{"compound": "Ca3As2O8", "space_group": "R-3m, no. 166", "method": "r²SCAN", "formation energy [eV per atom]": -2.47, "expt.": "Ca3As2O8 (R3c): formation enthalpy -3298.7 kJ/mol (single crystal, 298 K)"}
{"compound": "LaBaN", "space_group": "P4/nmm, no. 129", "method": "PBEsol", "formation energy [eV per atom]": -0.78}
{"compound": "BaSrNi2Sn2", "space_group": "Cm", "system": "1 + 1 superlattice", "method": "LDA", "remark": "doubtful: it includes the strain energy of another functional's geometry", "formation energy [eV per atom]": -0.44}
{"compound": "GaRhLa3", "space_group": "C2/m, no. 12", "method": "r²SCAN", "formation energy [eV per atom]": -0.57}
{"compound": "pseudocubic Si3P4", "space_group": "P-43m", "method": "r²SCAN", "formation energy [eV per atom]": -0.14}
{"compound": "Mg3Cd4S2Se5", "space_group": "R3m, no. 160", "method": "vdW-DF3-opt1", "formation energy [eV per atom]": -0.89}
{"compound": "FeIrO4", "space_group": "I41md", "method": "PBEsol", "formation energy [eV per atom]": -1.12}
{"compound": "CuMnP2O8", "space_group": "P21/m, no. 11", "method": "r2SCAN+U", "formation energy [eV per atom]": -1.99}